Simulation summary

| crystal | space group | functional | remark | result |
|---|---|---|---|---|
| cubic MnFeNi<sub>6</sub> | Fm-3m | PET-OMat-S (machine-learned potential) | - | unit cell volume 356.8 Å³; number of formula units Z 4; volume per atom 11.15 Å³ |
| orthorhombic SiC<sub>3</sub> | Pmm2 | PBE+D3(BJ) | - | cell volume 92.76 Å³; number of atoms in the cell 8 |
| monoclinic RbTlIn<sub>2</sub>Cl<sub>4</sub> | P2/m | OFR2 | - | volume of the conventional unit cell 256.1 Å³; number of atoms in the cell 8 |
| monoclinic NaLi<sub>3</sub>Be<sub>2</sub>Te<sub>4</sub> | Cm | optPBE-vdW | - | unit cell volume (20 atoms) 470.2 Å³; volume per atom 23.51 Å³ |
| Al4As3Sb | R3m | GFN1-xTB (tight binding) | - | cell volume (hexagonal axes) 541.5 Å³; number of atoms in the cell 24 |
| KMgBiI6 | P312 | HSE06 | - | volume of the unit cell 407.5 Å³; number of formula units Z 1 |
| orthorhombic VSe (vanadium monoselenide) | Pnma | PBEsol | - | volume of the unit cell (Z = 4) 121.3 Å³ |
| BN | P42/mnm | r2SCAN+D4 | - | unit cell volume (Z = 4) 49.04 Å³; volume per atom 6.130 Å³ |
| rhombohedral Ta<sub>2</sub>CTe<sub>2</sub> | R-3m | vdW-DF3-opt2 | - | cell volume (hexagonal axes, Z = 3) 300.4 Å³ |
| matlockite-type strontium chlorofluoride | - | r2SCAN+rVV10 | - | cell volume V 116.6 Å³; number of formula units Z 2; volume per atom 19.44 Å³ |
| Bi3AlGa3As | Pm | MACE-MPA-0 (machine-learned potential) | - | unit cell volume 245.0 Å³; number of formula units Z 1 |
| monoclinic CuAlCl<sub>2</sub>Br<sub>2</sub> | Cm | LDA | - | cell volume V (12 atoms) 264.0 Å³ |
| rhombohedral Pt<sub>3</sub>IrS<sub>8</sub> | R-3m | r2SCAN+rVV10 | - | unit-cell volume (hexagonal axes) 691.9 Å³; number of formula units Z 3 |
| Ir2TaScSb2 | Pmn21 | PET-MAD-S 1.6 (machine-learned potential) | - | volume of the conventional unit cell (12 atoms) 244.9 Å³ |
| NbP | P63/mmc | r2SCAN | - | cell volume (Z = 2) 63.88 Å³ |
| Ta | Im-3m | MS2 | - | unit cell volume (2 atoms) 35.28 Å³ |
| monoclinic NbMo<sub>3</sub>Pd<sub>8</sub> | C2/m | mBEEF | - | volume of the unit cell 353.3 Å³; number of formula units Z 2 |
| CsCl-type MgAg | - | r2SCAN | - | volume of the unit cell 36.06 Å³; number of atoms in the cell 2; volume per atom 18.03 Å³ |
| Hf3NbO8 | Amm2 | WC | - | volume of the conventional unit cell 259.1 Å³; number of atoms in the cell 24; volume per atom 10.79 Å³ |
| tetragonal UPSe | P4/nmm | HSE06 | doubtful | volume of the conventional unit cell 129.2 Å³; number of formula units Z 2 |
| Sn4Ge | Imma | r2SCAN | - | unit cell volume 654.2 Å³; number of atoms in the cell 20 |
| PbBiO2Cl | Cmcm | r2SCAN | - | volume of the unit cell 394.8 Å³; number of atoms in the cell 20; volume per atom 19.74 Å³ |
| CuV5O12 | C2 | r2SCAN | - | unit cell volume 473.8 Å³; number of formula units Z 2 |
| MnCdLi2F6 | R3 | r2SCAN+U | - | unit cell volume (hexagonal axes, 30 atoms) 339.3 Å³ |
| trigonal Al<sub>2</sub>GaN<sub>3</sub> | P-3m1 | PBE | - | conventional cell volume (Z = 1) 53.38 Å³ |
| tetragonal HfSc<sub>3</sub>In<sub>4</sub> | I4/mmm | r2SCAN | - | volume of the conventional unit cell 351.4 Å³; number of atoms in the cell 16; volume per atom 21.97 Å³ |
| cubic Al<sub>3</sub>GaAs<sub>4</sub> | P-43m | PBEsol | doubtful | cell volume 183.0 Å³; number of atoms in the cell 8 |
| monoclinic Cu<sub>4</sub>Ta<sub>3</sub>NbO<sub>12</sub> | C2 | r2SCAN | - | unit cell volume 550.5 Å³; number of atoms in the cell 40 |
| tetragonal Au<sub>2</sub>PdIn | I-4m2 | WC | - | unit cell volume (8 atoms) 138.7 Å³; volume per atom 17.34 Å³ |
| hexagonal MoH<sub>2</sub> (molybdenum dihydride) | P6<sub>3</sub>mc | PBE | - | cell volume 41.88 Å³; number of atoms in the cell 6 |
| TaPtIn | F-43m | MS2 | - | volume of the unit cell (Z = 4) 236.5 Å³ |
| orthorhombic ThRu<sub>2</sub>SiC | Cmcm | PBEsol | - | unit cell volume (Z = 4) 309.4 Å³ |